Computed values

orthorhombic Fe₄O₅ (Cmcm, No. 63) was studied in r2SCAN+U, where its largest atomic moment equals 3.89 μB, its magnetisation equals 0.00 T and its lead of parallel spins over the best other order equals -93 meV per magnetic atom.
Ta-site Ti in double perovskite Sr₂ScTaO₆ (P2₁/c, No. 14) was studied in r2SCAN with HSE06 band edges (remark: further charges may be stable), where its emission width at 300 K (electron capture at charge 0) equals 0.65 eV.
cubic Sc₂NiPt (Fm-3m, No. 225) was studied in DFT (r2SCAN), where its reflectance (450 nm) equals 28 %, its reflectance (550 nm) equals 37 %, its reflectance (633 nm) equals 47 % and its reflectance (650 nm) equals 49 %.
Within DFT (r2SCAN), tetragonal ordered Cu₂Cd₀.₅Zn₀.₅SnS₄ (P-42m, No. 111) is found to have an elastic constant (C11) of 97.1 GPa, an elastic constant (C12) of 64.6 GPa, an elastic constant (C13) of 62.2 GPa, an elastic constant (C33) of 97.5 GPa, an elastic constant (C44) of 38.2 GPa and an elastic constant (C66) of 42.5 GPa.
the MoS₂(0001) [R3m]/CsF(100) [Fm-3m] interface was studied in r2SCAN+rVV10, where its work of separation equals 0.224 J/m², its shortest distance across equals 3.62 Å and its interface dipole equals 0.317 eV.
Cs2CdF4 (I4/mmm) was studied in DFT (r2SCAN), where its electron density of states mass equals 0.49 m_e, its effective density of conduction states at 300 K equals 8.7e+18 per cm³, its distance to the next conduction band equals 2.18 eV, its hole mass equals 2.5 m_e, its hole density of states mass equals 7.1 m_e and its effective density of valence states at 300 K equals 4.7e+20 per cm³.
Within DFT (r2SCAN), orthorhombic AgSnTeS₄ (Imma, No. 74) is found to have a states at Fermi level with spin-orbit coupling of 0.33 per eV per atom.
Within DFT (r2SCAN), tetragonal LaAgZnGa₂ (I-4m2, No. 119) is found to have a field gradient Vzz (La) of 6.10 ×10²¹ V/m², a field gradient's asymmetry (La) of 0.00, a quadrupole coupling size (La) of 30.4 MHz, a highest NQR line (La) of 6.51 MHz, a field gradient Vzz (Ag) of -3.35 ×10²¹ V/m² and a field gradient's asymmetry (Ag) of 0.00.
Within DFT (r2SCAN), monoclinic Na₂ClF₆ (P2₁/c, No. 14) is found to have a field gradient Vzz (Na) of 0.98 ×10²¹ V/m², a field gradient's asymmetry (Na) of 0.78, a quadrupole coupling size (Na) of 2.46 MHz, a highest NQR line (Na) of 1.35 MHz, a field gradient Vzz (Cl) of -50.9 ×10²¹ V/m² and a field gradient's asymmetry (Cl) of 0.01.
Na4P2S6 (C2/m) was studied in DFT (r2SCAN), where its bulk modulus equals 24 GPa.
Sc2VTe4 (Cm) was studied in r2SCAN+rVV10, where its bulk modulus equals 50 GPa.
monoclinic Y₃RhGe₃ (C2/m, No. 12) was studied in DFT (r2SCAN), where its wavelength (dip in reflectance) equals 630 nm and its reflectance (dip in reflectance) equals 41 %.
Within BEEF-vdW, orthorhombic ordered In₀.₂₅Al₀.₇₅P (Amm2, No. 38) is found to have a volume of 22 Å³ per atom.
Within DFT (PBEsol), In-site Zn in rhombohedral Ca₃Pt₈In (R3m, No. 160) (1 out of 4) is found to have a density of states within about 0.4 eV of the Fermi level of 0.473 states/eV per atom.
hexagonal ZrTiSn (10-10) (P-62m, No. 189) (12.9 Å thin film) was studied in DFT (PBEsol), where its surface energy equals 2.1 J/m².
Within DFT (r2SCAN), triclinic NaEuP₂S₆ (P-1, No. 2) is found to have a mean Bader charge (Na) of 0.89 e, a mean Bader charge (Eu) of 1.79 e, a mean Bader charge (P) of 1.40 e and a mean Bader charge (S) of -0.91 e.